DFT results

| Crystal | Space group | Theory | Remark | Result |
|---|---|---|---|---|
| Y3MgRhIr2In2 | #38 | r2SCAN meta-GGA | - | DOS at the Fermi level 0.62 per eV per atom |
| β-AgVO3 | #8 | r2SCAN meta-GGA | signs depend on the cell's orientation | electronic contribution to the Pockels coefficient r31 -0.07 pm/V; electronic contribution to the Pockels coefficient r62 0.04 pm/V; electronic contribution to the Pockels coefficient r51 -0.12 pm/V; electronic contribution to the Pockels coefficient r42 0.56 pm/V; electronic contribution to the Pockels coefficient r33 -0.79 pm/V; electronic contribution to the Pockels coefficient r21 0.07 pm/V |
| Sc2CrSbO8 | #65 | HSE06 hybrid DFT | - | calculated electronic band gap 1.57 eV |
| chromium tin fluoride (CrSnF4) | #109 | HSE06 hybrid DFT | - | magnitude of the largest Cr magnetic moment within atomic spheres 3.17 Bohr magnetons |